{"compound": "Mg3Pd4Ga4", "space_group": "Immm", "method": "r2SCAN meta-GGA", "optical dielectric constant (real part, 633 nm)": -16, "imaginary relative permittivity (2nk) at 633 nm": 17}